DFT results

Compound; Symmetry; Case; Theory; Remark; Result
PdSnSe4; C2/m; electrons; HSE06 with spin–orbit coupling; -; peak τ-scaled power factor σS²/τ at room temperature under the constraint abs(S) ≥ 100 μV K⁻¹ 21 ×10¹⁰ W/(m K² s)
InB5O8(OH)2; C2, no. 5; electrons in the conduction band; HSE06 with spin–orbit coupling; -; "max. power factor/τ (T = 300 K) 3.7 ×10¹⁰ W/(m K² s); max. power factor/τ (T = 600 K) 6.6 ×10¹⁰ W/(m K² s); max. power factor/τ (T = 900 K) 6.8 ×10¹⁰ W/(m K² s)"
SmAuSn; P63mc, no. 186; electrons in the conduction band; HSE06; -; "max. power factor/τ (T = 300 K) 6.4 ×10¹⁰ W/(m K² s); max. power factor/τ (T = 600 K) 16 ×10¹⁰ W/(m K² s); max. power factor/τ (T = 900 K) 22 ×10¹⁰ W/(m K² s)"
RhSbS4; C2/m; holes; HSE06 with spin–orbit coupling; -; "max. power factor/τ (T = 300 K) 9.6 ×10¹⁰ W/(m K² s); max. power factor/τ (T = 600 K) 25 ×10¹⁰ W/(m K² s); max. power factor/τ (T = 900 K) 43 ×10¹⁰ W/(m K² s)"
gallium monotelluride; R-3m, no. 166; electrons in the conduction band; r2SCAN with spin–orbit coupling; The undoped crystal's own electrons and holes change the coefficient by 10 μV/K or more up to 10¹⁸ per cm³ at 600 K and up to 10¹⁹ at 900 K, and the second set's often at heavier doping and lower temperature too. Those values hang on the gap, and on giving electrons and holes the same relaxation time. r2SCAN usually makes a gap too narrow. HSE06 gives these bands a gap of 0.69 eV; "max. power factor/τ (T = 300 K) 7.1 ×10¹⁰ W/(m K² s); max. power factor/τ (T = 600 K) 19 ×10¹⁰ W/(m K² s); max. power factor/τ (T = 900 K) 34 ×10¹⁰ W/(m K² s)"
RhIn3; P42/mnm, no. 136; electrons in the conduction band; HSE06 with spin–orbit coupling; -; "max. power factor/τ (T = 300 K) 0.061 ×10¹⁰ W/(m K² s); max. power factor/τ (T = 600 K) 0.30 ×10¹⁰ W/(m K² s); max. power factor/τ (T = 900 K) 2.7 ×10¹⁰ W/(m K² s)"
tetragonal LaBiOS2; -; holes; r2SCAN with spin–orbit coupling; The undoped crystal's own electrons and holes change the coefficient by 10 μV/K or more up to 10¹⁸ per cm³ at 600 K and up to 10¹⁹ at 900 K, and the second set's often at heavier doping and lower temperature too. Those values, of which some even have their sign reversed, hang on the gap, and on giving electrons and holes the same relaxation time. r2SCAN usually makes a gap too narrow. HSE06 gives these bands a gap of 0.68 eV; "max. power factor/τ (T = 300 K) 12 ×10¹⁰ W/(m K² s); max. power factor/τ (T = 600 K) 22 ×10¹⁰ W/(m K² s); max. power factor/τ (T = 900 K) 34 ×10¹⁰ W/(m K² s)"
palladium(II) selenite; P21/m, no. 11; holes; HSE06 with spin–orbit coupling; -; "max. power factor/τ (T = 300 K) 8.3 ×10¹⁰ W/(m K² s); max. power factor/τ (T = 600 K) 21 ×10¹⁰ W/(m K² s); max. power factor/τ (T = 900 K) 32 ×10¹⁰ W/(m K² s)"
ordered ZnGe0.5Si0.5As2; I-42m, no. 121; holes; HSE06 with spin–orbit coupling; -; "max. power factor/τ (T = 300 K) 7.8 ×10¹⁰ W/(m K² s); max. power factor/τ (T = 600 K) 31 ×10¹⁰ W/(m K² s); max. power factor/τ (T = 900 K) 66 ×10¹⁰ W/(m K² s)"
cadmium carbodiimide; R-3m, no. 166; holes; r2SCAN with spin–orbit coupling; -; "max. power factor/τ (T = 300 K) 56 ×10¹⁰ W/(m K² s); max. power factor/τ (T = 600 K) 110 ×10¹⁰ W/(m K² s); max. power factor/τ (T = 900 K) 150 ×10¹⁰ W/(m K² s)"
V2MoO8; Cmm2, no. 35; electrons in the conduction band; HSE06 with spin–orbit coupling; -; "max. power factor/τ (T = 300 K) 8.3 ×10¹⁰ W/(m K² s); max. power factor/τ (T = 600 K) 22 ×10¹⁰ W/(m K² s); max. power factor/τ (T = 900 K) 31 ×10¹⁰ W/(m K² s)"
C2H8NNaO6P2; P-1, no. 2; electrons in the conduction band; HSE06 with spin–orbit coupling; -; "max. power factor/τ (T = 300 K) 3.7 ×10¹⁰ W/(m K² s); max. power factor/τ (T = 600 K) 10 ×10¹⁰ W/(m K² s); max. power factor/τ (T = 900 K) 18 ×10¹⁰ W/(m K² s)"
potassium difluorophosphate; Pnma, no. 62; electrons in the conduction band; r2SCAN with spin–orbit coupling; -; "max. power factor/τ (T = 300 K) 3.2 ×10¹⁰ W/(m K² s); max. power factor/τ (T = 600 K) 8.8 ×10¹⁰ W/(m K² s); max. power factor/τ (T = 900 K) 16 ×10¹⁰ W/(m K² s)"
Y2Ge2O7; C2/m; holes; r2SCAN with spin–orbit coupling; -; "max. power factor/τ (T = 300 K) 13 ×10¹⁰ W/(m K² s); max. power factor/τ (T = 600 K) 19 ×10¹⁰ W/(m K² s); max. power factor/τ (T = 900 K) 21 ×10¹⁰ W/(m K² s)"
CsNbN2; Fd-3m, no. 227; electrons in the conduction band; r2SCAN with spin–orbit coupling; -; peak τ-scaled power factor σS²/τ at 600 K under the constraint abs(S) ≥ 100 μV K⁻¹ 16 ×10¹⁰ W/(m K² s)
Mg2CdZnO4; I-42m; electrons; r2SCAN with spin–orbit coupling; -; "max. power factor/τ (T = 300 K) 2.2 ×10¹⁰ W/(m K² s); max. power factor/τ (T = 600 K) 6.0 ×10¹⁰ W/(m K² s); max. power factor/τ (T = 900 K) 11 ×10¹⁰ W/(m K² s)"